formula; space group; functional; remark; result
SnK2Se3; P-1; r²SCAN+rVV10; -; "unit-cell volume (12 atoms) 391.3 Å³; volume per atom 32.61 Å³"
In3Sc2BN6; P3m1; r²SCAN; -; unit-cell volume (Z = 1) 133.5 Å³
Co2SrSb2; I4/mmm; r²SCAN+rVV10; -; unit-cell volume (Z = 2) 208.3 Å³
ZnAg2SrF6; P2_1/c; r²SCAN; -; "unit-cell volume (20 atoms) 291.2 Å³; volume per atom 14.56 Å³"
Ba3Pd4In2; C2/m; r²SCAN; -; "unit-cell volume 489.6 Å³; number of atoms in the cell 18"
Ti9Zn2CdHgN8; R3m; r²SCAN; -; "unit-cell volume (hexagonal axes) 722.0 Å³; number of atoms in the cell 63"
KCO; I4/mmm; PBEsol; -; unit-cell volume (12 atoms) 190.5 Å³
BiSc4Se3; I4/mmm; PBEsol; -; "unit-cell volume 342.2 Å³; number of formula units Z 2"
Nd11As11Se10; C2/m; r²SCAN+rVV10; -; unit-cell volume (64 atoms) 1568 Å³
Al4CdSb4Se; R3m; PBEsol; -; "unit-cell volume (hexagonal axes) 872.7 Å³; number of formula units Z 3; volume per atom 29.09 Å³"
FeCa2O3; Immm; BEEF-vdW; not the ground state; "unit-cell volume 155.4 Å³; number of atoms in the cell 12; volume per atom 12.95 Å³"
Sn4ZnAlIn4Mg2; I222; PET-MAD-S 1.6 (machine-learned potential); -; unit-cell volume (24 atoms) 590.9 Å³
Pb6PAs3; R-3m; PBE; -; "unit-cell volume (hexagonal axes) 1018 Å³; number of atoms in the cell 30"
Mn4Cu3AcO12; Im-3; r²SCAN; -; "unit-cell volume 395.2 Å³; number of formula units Z 2; volume per atom 9.880 Å³"
CaCd; R-3m; MACE-MPA-0 (machine-learned potential); -; "unit-cell volume (hexagonal axes) 192.0 Å³; number of atoms in the cell 6"
AlY3Se6; Cmc2_1; r²SCAN+rVV10; -; unit-cell volume (40 atoms) 1030 Å³
GaTlLi2S4; I-4; PET-OMAD-S+D3(BJ) (machine-learned potential); -; "unit-cell volume 328.7 Å³; number of formula units Z 2"
PdNi3Sb3; Pbcm; r²SCAN+rVV10; -; "unit-cell volume 462.0 Å³; number of formula units Z 4"
Rb2HgSe2; I4/mmm; PBEsol; -; "unit-cell volume 411.5 Å³; number of formula units Z 2"
bcc Cr; -; r²SCAN, at 300 K with vibrations; -; "unit-cell volume 26.32 Å³; number of atoms in the cell 2; volume per atom 13.16 Å³"
SnZnN2; R3m; PET-MAD-S 1.6 (machine-learned potential); -; "unit-cell volume (hexagonal axes, Z = 3) 162.7 Å³; volume per atom 13.56 Å³"
KNbO3; Pm-3m; LDA; -; unit-cell volume (5 atoms) 61.80 Å³
Nb5TiC6; C2/m; r²SCAN; -; unit-cell volume (Z = 2) 265.7 Å³
NbV2CrN4; Cmmm; r²SCAN; -; "unit-cell volume 152.9 Å³; number of atoms in the cell 16"
Na2TiF6; P321; r²SCAN; -; "unit-cell volume 369.1 Å³; number of formula units Z 3"
Pd4Ca3P4; Immm; r²SCAN; -; "unit-cell volume 382.6 Å³; number of formula units Z 2"
Co4Pd8NiPt3; R3m; EAM (force field); -; "unit-cell volume (hexagonal axes) 655.0 Å³; number of formula units Z 3"
CoZnO2; P3m1; r²SCAN+U; -; "unit-cell volume 47.56 Å³; number of formula units Z 1"
In6P3SbAs2; Cm; PBEsol; -; "unit-cell volume 665.1 Å³; number of atoms in the cell 24"
Zn9Ir4Ti11; Cmmm; r²SCAN; -; "unit-cell volume 749.3 Å³; number of formula units Z 2; volume per atom 15.61 Å³"
Na4Ca2CS2; P4/mmm; PBE; -; "unit-cell volume 209.5 Å³; number of formula units Z 1"
rock-salt ScS; Fm-3m; r²SCAN; -; "unit-cell volume 141.3 Å³; number of formula units Z 4"